Computed values

r²SCAN+rVV10 predicts that KPbScCl₆ (space group P-31c) has a theoretical E_gap of 4.06 eV.
HSE predicts that C15H13NO5S (space group P-1) has a theoretical E_gap of 2.35 eV.
r²SCAN+U predicts that clinopyroxene NaFeGe₂O₆ has a mean atomic volume of 11.8 Å3/atom.
GGA-PBEsol gives MgSnF₆ (space group Fm-3m) a ν_VRH of 0.291, a longitudinal wave velocity of the polycrystalline aggregate of 6.127 km/s, a polycrystalline transverse sound velocity of 3.326 km/s and an elastic-constant Debye temperature TD of 443.9 K.